orthorhombic NaPdPu2S4 (Cmcm, #63) was studied in DFT (r2SCAN), where its occupied S 3p band center relative to the Fermi level equals -3.33 eV.

Ca2EuIrO6 (R-3) was studied in DFT (r2SCAN), where its 3d-projected local density of states at the Fermi level per eV per calcium atom equals 0.028, its 5d-projected local density of states at the Fermi level per eV per europium atom equals 0.077, its 4f-projected local density of states at the Fermi level per eV per europium atom equals 1.63, its 5d-projected local density of states at the Fermi level per eV per iridium atom equals 0.94 and its 2p-projected local density of states at the Fermi level per eV per oxygen atom equals 0.11.